Simulation summary

When niobium monophosphide [Fm-3m, #225] is calculated with DFT (r2SCAN), the unit cell volume (Z = 4) is 130.0 Å³ and the volume per atom is 16.25 Å³. When L12 PtCo3 is calculated with DFT (LDA), the unit cell volume is 45.46 Å³ and the number of atoms in the cell is 4.